Calculated properties

Q: What does r2SCAN+U shifted to the HSE06 gap give for monoclinic KNiGa2(PO4)3·2H2O [C2/c]?
A: The photon energy at which the direct absorption coefficient reaches 1 μm⁻¹ is 6.05 eV, the calculated absorption onset energy minus bandgap is 0.08 eV, the photon energy at which the direct absorption coefficient reaches 10 μm⁻¹ is 7.62 eV, the α at 589 nm (direct transitions only) is 0.00 per μm and the limiting efficiency of a 0.5-micrometre-thick solar cell based on the direct absorption spectrum is 0.0 %.

Q: What does r2SCAN shifted to the HSE06 gap give for orthorhombic Ba4BiScTi4O15 [Cmmm]?
A: The photon energy at which the direct absorption coefficient reaches 1 μm⁻¹ is 3.69 eV, the calculated absorption onset energy minus bandgap is 0.24 eV, the photon energy at which the direct absorption coefficient reaches 10 μm⁻¹ is 3.98 eV, the α at 589 nm (direct transitions only) is 0.00 per μm and the limiting efficiency of a 0.5-micrometre-thick solar cell based on the direct absorption spectrum is 0.6 %.

Task: estimate the r2SCAN shifted to the HSE06 gap result for Cs$_{3}$Rb$_{2}$PuF$_{9}$ [#164].
Answer: photon energy at which the direct absorption coefficient reaches 1 μm⁻¹ 5.10 eV, calculated absorption onset energy minus bandgap 1.15 eV, photon energy at which the direct absorption coefficient reaches 10 μm⁻¹ 7.74 eV, α at 589 nm (direct transitions only) 0.00 per μm and limiting efficiency of a 0.5-micrometre-thick solar cell based on the direct absorption spectrum 0.0 %

Q: What does r2SCAN+rVV10 shifted to the HSE06 gap give for NaAgSrBr$_{4}$ [#74]?
A: The photon energy at which the direct absorption coefficient reaches 1 μm⁻¹ is 4.32 eV, the calculated absorption onset energy minus bandgap is 0.12 eV, the photon energy at which the direct absorption coefficient reaches 10 μm⁻¹ is 5.39 eV, the α at 589 nm (direct transitions only) is 0.00 per μm and the limiting efficiency of a 0.5-micrometre-thick solar cell based on the direct absorption spectrum is 0.0 %.

Task: estimate the r2SCAN shifted to the HSE06 gap result for lanarkite-type Pb$_{2}$O(SeO$_{4}$).
Answer: photon energy at which the direct absorption coefficient reaches 1 μm⁻¹ 4.09 eV, calculated absorption onset energy minus bandgap 0.43 eV, photon energy at which the direct absorption coefficient reaches 10 μm⁻¹ 5.05 eV, α at 589 nm (direct transitions only) 0.00 per μm and limiting efficiency of a 0.5-micrometre-thick solar cell based on the direct absorption spectrum 0.0 %

Q: What does r2SCAN+rVV10 shifted to the HSE06 gap give for C$_{9}$H$_{8}$MnO$_{6}$ [#4]?
A: The photon energy at which the direct absorption coefficient reaches 1 μm⁻¹ is 3.91 eV, the calculated absorption onset energy minus bandgap is 0.00 eV, the photon energy at which the direct absorption coefficient reaches 10 μm⁻¹ is 4.01 eV, the α at 589 nm (direct transitions only) is 0.00 per μm and the limiting efficiency of a 0.5-micrometre-thick solar cell based on the direct absorption spectrum is 0.1 %.

Q: What does r2SCAN+rVV10 shifted to the HSE06 gap give for C7H6CuN4 [Cmcm]?
A: The photon energy at which the direct absorption coefficient reaches 1 μm⁻¹ is 3.78 eV, the calculated absorption onset energy minus bandgap is 0.01 eV, the photon energy at which the direct absorption coefficient reaches 10 μm⁻¹ is 3.78 eV, the α at 589 nm (direct transitions only) is 0.00 per μm and the limiting efficiency of a 0.5-micrometre-thick solar cell based on the direct absorption spectrum is 0.3 %.

Task: estimate the r2SCAN+rVV10 shifted to the HSE06 gap result for C$_{18}$H$_{16}$BrNO$_{4}$ [#4].
Answer: photon energy at which the direct absorption coefficient reaches 1 μm⁻¹ 4.56 eV, calculated absorption onset energy minus bandgap 0.00 eV, photon energy at which the direct absorption coefficient reaches 10 μm⁻¹ 4.56 eV, α at 589 nm (direct transitions only) 0.00 per μm and limiting efficiency of a 0.5-micrometre-thick solar cell based on the direct absorption spectrum 0.0 %

Q: What does r2SCAN shifted to the HSE06 gap give for Ba8PtSi2O14 [C2/m]?
A: The photon energy at which the direct absorption coefficient reaches 1 μm⁻¹ is 4.03 eV, the calculated absorption onset energy minus bandgap is 0.08 eV, the photon energy at which the direct absorption coefficient reaches 10 μm⁻¹ is 5.08 eV, the α at 589 nm (direct transitions only) is 0.00 per μm and the limiting efficiency of a 0.5-micrometre-thick solar cell based on the direct absorption spectrum is 0.0 %.

Task: estimate the r2SCAN shifted to the HSE06 gap result for LaSi$_{3}$N$_{5}$ [#19].
Answer: photon energy at which the direct absorption coefficient reaches 1 μm⁻¹ 4.80 eV, calculated absorption onset energy minus bandgap 0.08 eV, photon energy at which the direct absorption coefficient reaches 10 μm⁻¹ 5.12 eV, α at 589 nm (direct transitions only) 0.00 per μm and limiting efficiency of a 0.5-micrometre-thick solar cell based on the direct absorption spectrum 0.0 %

Q: What does r2SCAN shifted to the HSE06 gap give for Li$_{2}$Zn(CO$_{3}$)$_{2}$ [#148]?
A: The photon energy at which the direct absorption coefficient reaches 1 μm⁻¹ is 6.67 eV, the calculated absorption onset energy minus bandgap is 0.92 eV, the photon energy at which the direct absorption coefficient reaches 10 μm⁻¹ is 7.06 eV, the α at 589 nm (direct transitions only) is 0.00 per μm and the limiting efficiency of a 0.5-micrometre-thick solar cell based on the direct absorption spectrum is 0.0 %.

Q: What does r2SCAN shifted to the HSE06 gap give for Mg$_{3}$TcH$_{7}$ [#194]?
A: The photon energy at which the direct absorption coefficient reaches 1 μm⁻¹ is 3.93 eV, the calculated absorption onset energy minus bandgap is 0.13 eV, the photon energy at which the direct absorption coefficient reaches 10 μm⁻¹ is 4.15 eV, the α at 589 nm (direct transitions only) is 0.00 per μm and the limiting efficiency of a 0.5-micrometre-thick solar cell based on the direct absorption spectrum is 0.1 %.

Q: What does r2SCAN shifted to the HSE06 gap give for LiNpO$_{2}$(PO$_{4}$) [#2]?
A: The photon energy at which the direct absorption coefficient reaches 1 μm⁻¹ is 4.76 eV, the calculated absorption onset energy minus bandgap is 0.95 eV, the photon energy at which the direct absorption coefficient reaches 10 μm⁻¹ is 4.98 eV, the α at 589 nm (direct transitions only) is 0.00 per μm and the limiting efficiency of a 0.5-micrometre-thick solar cell based on the direct absorption spectrum is 0.0 %.

Task: estimate the r2SCAN shifted to the HSE06 gap+SOC result for PaO$_{2}$F [#156].
Answer: photon energy at which the direct absorption coefficient reaches 1 μm⁻¹ 4.78 eV, calculated absorption onset energy minus bandgap 0.43 eV, photon energy at which the direct absorption coefficient reaches 10 μm⁻¹ 5.00 eV, α at 589 nm (direct transitions only) 0.00 per μm and limiting efficiency of a 0.5-micrometre-thick solar cell based on the direct absorption spectrum 0.0 %

Task: estimate the r2SCAN shifted to the HSE06 gap result for EuAl$_{2}$Si$_{2}$O$_{8}$ [#147].
Answer: photon energy at which the direct absorption coefficient reaches 1 μm⁻¹ 4.61 eV, calculated absorption onset energy minus bandgap 1.64 eV, photon energy at which the direct absorption coefficient reaches 10 μm⁻¹ 5.01 eV, α at 589 nm (direct transitions only) 0.00 per μm and limiting efficiency of a 0.5-micrometre-thick solar cell based on the direct absorption spectrum 0.1 %

Q: What does r2SCAN+rVV10 shifted to the HSE06 gap give for KLuSe$_{2}$ [#166]?
A: The photon energy at which the direct absorption coefficient reaches 1 μm⁻¹ is 3.84 eV, the calculated absorption onset energy minus bandgap is 1.06 eV, the photon energy at which the direct absorption coefficient reaches 10 μm⁻¹ is 3.89 eV, the α at 589 nm (direct transitions only) is 0.00 per μm and the limiting efficiency of a 0.5-micrometre-thick solar cell based on the direct absorption spectrum is 0.1 %.

Task: estimate the r2SCAN+U shifted to the HSE06 gap result for Mg6ZnMnO8 [P4/mmm].
Answer: photon energy at which the direct absorption coefficient reaches 1 μm⁻¹ 4.46 eV, calculated absorption onset energy minus bandgap 1.12 eV, photon energy at which the direct absorption coefficient reaches 10 μm⁻¹ 5.96 eV, α at 589 nm (direct transitions only) 0.00 per μm and limiting efficiency of a 0.5-micrometre-thick solar cell based on the direct absorption spectrum 0.1 %

Task: estimate the r2SCAN+U shifted to the HSE06 gap result for ZnNiVO$_{4}$ [#20].
Answer: photon energy at which the direct absorption coefficient reaches 1 μm⁻¹ 2.96 eV, calculated absorption onset energy minus bandgap 0.02 eV, photon energy at which the direct absorption coefficient reaches 10 μm⁻¹ 3.80 eV, α at 589 nm (direct transitions only) 0.00 per μm and limiting efficiency of a 0.5-micrometre-thick solar cell based on the direct absorption spectrum 4.2 %

Q: What does r2SCAN+rVV10 shifted to the HSE06 gap give for LiAcCl4 [I41/a]?
A: The photon energy at which the direct absorption coefficient reaches 1 μm⁻¹ is 6.96 eV, the calculated absorption onset energy minus bandgap is 0.07 eV, the photon energy at which the direct absorption coefficient reaches 10 μm⁻¹ is 7.01 eV, the α at 589 nm (direct transitions only) is 0.00 per μm and the limiting efficiency of a 0.5-micrometre-thick solar cell based on the direct absorption spectrum is 0.0 %.

Q: What does r2SCAN shifted to the HSE06 gap give for Cu(PF$_{6}$)F [#74]?
A: The photon energy at which the direct absorption coefficient reaches 1 μm⁻¹ is 5.83 eV, the calculated absorption onset energy minus bandgap is 0.76 eV, the photon energy at which the direct absorption coefficient reaches 10 μm⁻¹ is 6.44 eV, the α at 589 nm (direct transitions only) is 0.00 per μm and the limiting efficiency of a 0.5-micrometre-thick solar cell based on the direct absorption spectrum is 0.0 %.

Q: What does r2SCAN+rVV10 shifted to the HSE06 gap give for Cs$_{3}$RbHg$_{2}$Cl$_{8}$ [#164]?
A: The photon energy at which the direct absorption coefficient reaches 1 μm⁻¹ is 4.53 eV, the calculated absorption onset energy minus bandgap is 0.01 eV, the photon energy at which the direct absorption coefficient reaches 10 μm⁻¹ is 4.96 eV, the α at 589 nm (direct transitions only) is 0.00 per μm and the limiting efficiency of a 0.5-micrometre-thick solar cell based on the direct absorption spectrum is 0.0 %.

Q: What does r2SCAN shifted to the HSE06 gap give for trigonal CsLiPbF6 [P312, no. 149]?
A: The photon energy at which the direct absorption coefficient reaches 1 μm⁻¹ is 5.76 eV, the calculated absorption onset energy minus bandgap is 0.15 eV, the photon energy at which the direct absorption coefficient reaches 10 μm⁻¹ is 6.12 eV, the α at 589 nm (direct transitions only) is 0.00 per μm and the limiting efficiency of a 0.5-micrometre-thick solar cell based on the direct absorption spectrum is 0.0 %.

Q: What does r2SCAN shifted to the HSE06 gap give for Ba$_{2}$Sn$_{3}$O$_{8}$ [#12]?
A: The photon energy at which the direct absorption coefficient reaches 1 μm⁻¹ is 4.46 eV, the calculated absorption onset energy minus bandgap is 0.60 eV, the photon energy at which the direct absorption coefficient reaches 10 μm⁻¹ is 5.29 eV, the α at 589 nm (direct transitions only) is 0.00 per μm and the limiting efficiency of a 0.5-micrometre-thick solar cell based on the direct absorption spectrum is 0.0 %.

Task: estimate the r2SCAN shifted to the HSE06 gap result for KH2PO4 [I-42d].
Answer: photon energy at which the direct absorption coefficient reaches 1 μm⁻¹ 8.41 eV, calculated absorption onset energy minus bandgap 0.81 eV, photon energy at which the direct absorption coefficient reaches 10 μm⁻¹ 9.17 eV, α at 589 nm (direct transitions only) 0.00 per μm and limiting efficiency of a 0.5-micrometre-thick solar cell based on the direct absorption spectrum 0.0 %

Task: estimate the r2SCAN shifted to the HSE06 gap result for HfZrO$_{4}$ [#65].
Answer: photon energy at which the direct absorption coefficient reaches 1 μm⁻¹ 5.95 eV, calculated absorption onset energy minus bandgap 0.65 eV, photon energy at which the direct absorption coefficient reaches 10 μm⁻¹ 6.30 eV, α at 589 nm (direct transitions only) 0.00 per μm and limiting efficiency of a 0.5-micrometre-thick solar cell based on the direct absorption spectrum 0.0 %

Task: estimate the r2SCAN+rVV10 shifted to the HSE06 gap result for YPS$_{4}$ [#2].
Answer: photon energy at which the direct absorption coefficient reaches 1 μm⁻¹ 3.49 eV, calculated absorption onset energy minus bandgap 0.44 eV, photon energy at which the direct absorption coefficient reaches 10 μm⁻¹ 4.08 eV, α at 589 nm (direct transitions only) 0.00 per μm and limiting efficiency of a 0.5-micrometre-thick solar cell based on the direct absorption spectrum 1.9 %

Task: estimate the r2SCAN+U+rVV10 shifted to the HSE06 gap result for KHgMnCl5 [C2/c].
Answer: photon energy at which the direct absorption coefficient reaches 1 μm⁻¹ 3.39 eV, calculated absorption onset energy minus bandgap 0.28 eV, photon energy at which the direct absorption coefficient reaches 10 μm⁻¹ 3.90 eV, α at 589 nm (direct transitions only) 0.00 per μm and limiting efficiency of a 0.5-micrometre-thick solar cell based on the direct absorption spectrum 1.6 %

Q: What does r2SCAN+rVV10 shifted to the HSE06 gap give for Tl2HgNpCl6 [R3]?
A: The photon energy at which the direct absorption coefficient reaches 1 μm⁻¹ is 2.79 eV, the calculated absorption onset energy minus bandgap is 0.09 eV, the photon energy at which the direct absorption coefficient reaches 10 μm⁻¹ is 4.28 eV, the α at 589 nm (direct transitions only) is 0.00 per μm and the limiting efficiency of a 0.5-micrometre-thick solar cell based on the direct absorption spectrum is 4.6 %.

Task: estimate the r2SCAN+rVV10 shifted to the HSE06 gap result for NaCdPuCl6 [P-31c].
Answer: photon energy at which the direct absorption coefficient reaches 1 μm⁻¹ 5.50 eV, calculated absorption onset energy minus bandgap 1.82 eV, photon energy at which the direct absorption coefficient reaches 10 μm⁻¹ 6.16 eV, α at 589 nm (direct transitions only) 0.00 per μm and limiting efficiency of a 0.5-micrometre-thick solar cell based on the direct absorption spectrum 0.0 %

Task: estimate the r2SCAN+rVV10 shifted to the HSE06 gap result for C$_{10}$H$_{14}$ClN$_{5}$O$_{4}$ [#11].
Answer: photon energy at which the direct absorption coefficient reaches 1 μm⁻¹ 4.02 eV, calculated absorption onset energy minus bandgap 0.08 eV, photon energy at which the direct absorption coefficient reaches 10 μm⁻¹ 4.02 eV, α at 589 nm (direct transitions only) 0.00 per μm and limiting efficiency of a 0.5-micrometre-thick solar cell based on the direct absorption spectrum 0.0 %

Task: estimate the r2SCAN shifted to the HSE06 gap result for RbHo(SO$_{4}$)$_{2}$ [#147] (remark: 4f levels left out).
Answer: photon energy at which the direct absorption coefficient reaches 1 μm⁻¹ 7.94 eV, calculated absorption onset energy minus bandgap 0.30 eV, photon energy at which the direct absorption coefficient reaches 10 μm⁻¹ 8.03 eV, α at 589 nm (direct transitions only) 0.00 per μm and limiting efficiency of a 0.5-micrometre-thick solar cell based on the direct absorption spectrum 0.0 %

Task: estimate the r2SCAN+rVV10 shifted to the HSE06 gap result for CsSrPuBr$_{6}$ [#163].
Answer: photon energy at which the direct absorption coefficient reaches 1 μm⁻¹ 5.51 eV, calculated absorption onset energy minus bandgap 1.95 eV, photon energy at which the direct absorption coefficient reaches 10 μm⁻¹ 6.21 eV, α at 589 nm (direct transitions only) 0.00 per μm and limiting efficiency of a 0.5-micrometre-thick solar cell based on the direct absorption spectrum 0.1 %